Calculated properties

Q: What does r2SCAN give for In4AuAg [P4/mmm]?
A: The bulk modulus is 60 GPa.